Task: estimate the optB86b-vdW result for hexagonal tungsten dinitride (P6̄m2).
Answer: unit cell volume (Z = 1) 28.81 Å³

Task: estimate the PET-OMat-S (machine-learned potential) result for RuCd6 (Fm-3m).
Answer: unit cell volume 595.6 Å³, number of atoms in the cell 28 and volume per atom 21.27 Å³

Q: What does DFT (r2SCAN) give for trigonal Ge₄Te₇Se (P3m1)?
A: The unit cell volume is 324.3 Å³ and the number of formula units Z is 1.

Q: What does PET-MAD-S 1.6 (machine-learned potential) give for monoclinic Cd₇SeSTe₅ (Cm)?
A: The unit cell volume (Z = 2) is 915.0 Å³ and the volume per atom is 32.68 Å³.

Task: estimate the optB88-vdW result for gamma-magnesium orthogermanate.
Answer: unit cell volume (56 atoms) 585.9 Å³

Q: What does MS1 give for cubic YAu₅ (F4̄3m)?
A: The volume of the conventional unit cell is 453.0 Å³ and the number of formula units Z is 4.

Q: What does AM05 give for orthorhombic Mg₃HgS₄ (Cmmm)?
A: The conventional cell volume is 299.0 Å³ and the number of formula units Z is 2.

Q: What does MACE-MPA-0 (machine-learned potential) give for tetragonal Sr₂TiPtO₆ (P4/mcc)?
A: The cell volume V (20 atoms) is 251.7 Å³.